First-principles data

With PBEsol, we obtain for Co3PtSi8 (space group Pm-3m, #221) a mean linear thermal expansivity at room temperature of 8.482 ×10⁻⁶ K⁻¹, a Grüneisen constant γ at room temperature of 1.707, a constant-pressure heat capacity at room temperature of 261.2 J/(mol K) and an entropy at 298.15 K of 264.1 J/(mol K).
Calculations on HfCoCuAl (space group P-3m1) with r²SCAN yield an E_hull of 87 meV atom⁻¹, a cohesive energy Ec of 5.02 eV atom⁻¹, a density of states at the Fermi level of 0.48 per eV per atom, a Sommerfeld constant without mass enhancement of 4.52 mJ/(mol K²), a volumetric mass density of 9.28 g/cm³ and a DFT+SOC formation energy of -0.380 eV atom⁻¹.
With PBEsol+DMFT, we obtain for IrCo4 (space group I4/m, #87) an electronic specific-heat coefficient γ of 42.415 mJ/(mol K²).
Calculations on ZrFeAs2 (space group P4/nmm) with r²SCAN yield an E_hull of 35 meV atom⁻¹, a cohesive energy Ec of 4.71 eV atom⁻¹, a density of states at the Fermi level of 0.44 per eV per atom, a Sommerfeld constant without mass enhancement of 4.20 mJ/(mol K²) and a volumetric mass density of 7.30 g/cm³.
Calculations on CsAg2CeF8 (space group I422, #97) with r²SCAN yield an E_hull of 46 meV atom⁻¹, a cohesive energy Ec of 4.15 eV atom⁻¹, a density of states at the Fermi level of 0.75 per eV per atom, a Sommerfeld constant without mass enhancement of 21.2 mJ/(mol K²) and a volumetric mass density of 5.08 g/cm³.
Calculations on Mn4GaGe3 (space group R3, #146) (+2.4% (10-10) biaxial strain) with PBEsol+DMFT yield an electronic specific-heat coefficient γ of 105.20 mJ/(mol K²).
With r²SCAN, we obtain for EuBiO2(NO3) (space group Cm) an E_hull of 34 meV atom⁻¹, a cohesive energy Ec of 4.44 eV atom⁻¹, a density of states at the Fermi level of 0.52 per eV per atom, a Sommerfeld constant without mass enhancement of 9.76 mJ/(mol K²), a volumetric mass density of 6.72 g/cm³ and a DFT+SOC formation energy of -1.460 eV atom⁻¹.
With r²SCAN, we obtain for NbCo3In2 (space group P4/mmm, #123) an E_hull of 116 meV atom⁻¹, a cohesive energy Ec of 4.21 eV atom⁻¹, a density of states at the Fermi level of 0.46 per eV per atom, a Sommerfeld constant without mass enhancement of 6.48 mJ/(mol K²) and a volumetric mass density of 9.13 g/cm³.
With r²SCAN, we obtain for Cu9Al4 with Ag on 18 of 36 Cu sites a relative formation volume ΔVf/V_elements of -2.51 %, a heat of formation of -0.115 eV/atom and an energy above competing phases of 0.040 eV/atom.
Calculations on NaHoP2O7 (space group P2_1/c, #14) with r²SCAN yield an isochoric heat capacity CV at T = 50 K of 37 J/(mol K), an isochoric heat capacity CV at T = 100 K of 87 J/(mol K), an isochoric heat capacity CV at T = 200 K of 147 J/(mol K), an isochoric heat capacity CV at T = 298 K of 184 J/(mol K), an isochoric heat capacity CV at T = 600 K of 238 J/(mol K) and an isochoric heat capacity CV at T = 1000 K of 260 J/(mol K).
Calculations on Au2SbI (space group C2/m) with PET-MAD, harmonic, on a structure that the potential relaxed and DFT didn't yield an upper-to-lower edge frequency ratio of the lowest phonon band gap (machine-learning potential, 1 if no gap) of 1, a zero-point energy from a machine-learned potential of 14.8 meV atom⁻¹ and a vibrational entropy at 298 K by a learned potential of 208.8 J/(mol K).
Calculations on Pd2AuAl2 (space group P4/mbm, #127) with r²SCAN yield an E_hull of 56 meV atom⁻¹, a cohesive energy Ec of 4.45 eV atom⁻¹, a density of states at the Fermi level of 0.29 per eV per atom, a Sommerfeld constant without mass enhancement of 3.45 mJ/(mol K²), a volumetric mass density of 10.16 g/cm³ and a DFT+SOC formation energy of -0.687 eV atom⁻¹.
Calculations on the (1 1 0) surface plane of CoPtSi (space group F-43m, #216) (3.9-Å-thick slab) with PBEsol+DMFT yield an electronic specific-heat coefficient γ of 95.31 mJ/(mol K²).
With r²SCAN, we obtain for Zr5Al4 (space group P6_3/mcm, #193) an E_hull of 64 meV atom⁻¹, a cohesive energy Ec of 5.21 eV atom⁻¹, a density of states at the Fermi level of 0.68 per eV per atom, a Sommerfeld constant without mass enhancement of 14.40 mJ/(mol K²) and a volumetric mass density of 5.24 g/cm³.
With r²SCAN, we obtain for Ca3Si5 (space group P-62m, #189) an E_hull of 43 meV atom⁻¹, a cohesive energy Ec of 4.13 eV atom⁻¹, a density of states at the Fermi level of 0.36 per eV per atom, a Sommerfeld constant without mass enhancement of 6.80 mJ/(mol K²) and a volumetric mass density of 2.42 g/cm³.
Calculations on Sr5Mg3 (space group P6_3/mcm, #193) with r²SCAN yield an E_hull of 69 meV atom⁻¹, a cohesive energy Ec of 1.76 eV atom⁻¹, a density of states at the Fermi level of 0.84 per eV per atom, a Sommerfeld constant without mass enhancement of 15.92 mJ/(mol K²) and a volumetric mass density of 2.44 g/cm³.
Calculations on WNi2 (space group Cmcm, #63) with PBEsol+DMFT yield an electronic specific-heat coefficient γ of 3.231 mJ/(mol K²).
Calculations on Rh3AsP (space group I2_12_12_1, #24) with PBEsol+DMFT yield an electronic specific-heat coefficient γ of 6.315 mJ/(mol K²).
Calculations on Ti3Zn2O (space group P4132) with PBEsol+DMFT yield an electronic specific-heat coefficient γ of 21.378 mJ/(mol K²).
Calculations on LaSc2Mg (space group Immm, #71) with r²SCAN yield an E_hull of 97 meV atom⁻¹, a cohesive energy Ec of 3.39 eV atom⁻¹, a density of states at the Fermi level of 0.88 per eV per atom, a Sommerfeld constant without mass enhancement of 8.32 mJ/(mol K²) and a volumetric mass density of 3.81 g/cm³.
Calculations on LaYAu2Bi4 (space group P4mm, #99) with r²SCAN+rVV10 yield an E_hull of 58 meV atom⁻¹, a cohesive energy Ec of 3.95 eV atom⁻¹, a density of states at the Fermi level of 0.37 per eV per atom, a Sommerfeld constant without mass enhancement of 6.88 mJ/(mol K²), a volumetric mass density of 11.35 g/cm³ and a DFT+SOC formation energy of -0.638 eV atom⁻¹.
Calculations on V4PtZn (space group P4/mmm, #123) with PBEsol+DMFT yield an electronic specific-heat coefficient γ of 19.788 mJ/(mol K²).
Calculations on Ir3Ni2 (space group C2/m) with PBEsol+DMFT yield an electronic specific-heat coefficient γ of 13.925 mJ/(mol K²).
With r²SCAN, we obtain for YPd5As (space group P4/mmm, #123) an E_hull of 0.0 meV atom⁻¹, a cohesive energy Ec of 4.65 eV atom⁻¹, a density of states at the Fermi level of 0.30 per eV per atom, a Sommerfeld constant without mass enhancement of 4.97 mJ/(mol K²) and a volumetric mass density of 9.77 g/cm³.
With PBEsol+DMFT, we obtain for Ag4Co (space group Ibam, #72) (uniaxial strain ∥ [100]: +1.5%) an electronic specific-heat coefficient γ of 101.00 mJ/(mol K²).
Calculations on Cs4AgNi2AuO8 (space group Cm, #8) with harmonic phonons (r²SCAN+U, with PBEsol+U's Born charges) yield an ω_upper/ω_lower of the lowest-lying phonon gap (r2SCAN+U, 1 if none) of 1.09, an E_ZPE (r²SCAN+U) of 52.0 meV atom⁻¹, a vibrational contribution to the entropy at T = 298 K from r2SCAN with a Hubbard U correction of 496 J/(mol K) and a harmonic lattice specific heat at T = 298 K at the r²SCAN+U level of 326 J/(mol K).
Calculations on CsBeCrSe3 (space group Cmcm) with r²SCAN+rVV10 yield a phonon entropy Sph(50 K) of 28.2 J/(mol K), a phonon entropy Sph(100 K) of 76.2 J/(mol K), a phonon entropy Sph(200 K) of 151.8 J/(mol K), a phonon entropy Sph(298 K) of 204.0 J/(mol K), a phonon entropy Sph(600 K) of 303.6 J/(mol K) and a phonon entropy Sph(1000 K) of 378.6 J/(mol K).
Calculations on Ti3SnB (space group Pm-3m, #221) with r²SCAN yield an E_hull of 60 meV atom⁻¹, a cohesive energy Ec of 5.23 eV atom⁻¹, a density of states at the Fermi level of 0.64 per eV per atom, a Sommerfeld constant without mass enhancement of 7.50 mJ/(mol K²), a volumetric mass density of 5.69 g/cm³ and a DFT+SOC formation energy of -0.530 eV atom⁻¹.
Calculations on CaAg4ZnIn2 (space group R-3m, #166) with r²SCAN yield an E_hull of 94 meV atom⁻¹, a cohesive energy Ec of 2.62 eV atom⁻¹, a density of states at the Fermi level of 0.34 per eV per atom, a Sommerfeld constant without mass enhancement of 6.32 mJ/(mol K²) and a volumetric mass density of 7.78 g/cm³.
Calculations on Pt4CoNi (space group P4/nmm, #129) (+1.5% shear, axes [110] and [001]) with PBEsol+DMFT yield an electronic specific-heat coefficient γ of 70.68 mJ/(mol K²).
With r²SCAN+U, we obtain for NdFe3(BO3)4 (space group R32, #155) an isochoric heat capacity CV at T = 50 K of 38 J/(mol K), an isochoric heat capacity CV at T = 100 K of 118 J/(mol K), an isochoric heat capacity CV at T = 200 K of 242 J/(mol K), an isochoric heat capacity CV at T = 298 K of 316 J/(mol K), an isochoric heat capacity CV at T = 600 K of 424 J/(mol K) and an isochoric heat capacity CV at T = 1000 K of 468 J/(mol K).
With r²SCAN, we obtain for Ba12Zn6Al (space group Im-3, #204) an E_hull of 57 meV atom⁻¹, a cohesive energy Ec of 2.05 eV atom⁻¹, a density of states at the Fermi level of 0.51 per eV per atom, a Sommerfeld constant without mass enhancement of 22.6 mJ/(mol K²) and a volumetric mass density of 4.26 g/cm³.